Calculated properties

When Hf₄O₅ (space group I4/m) is calculated with r2SCAN, the unit cell volume is 211.8 Å³ and the number of atoms in the cell is 18.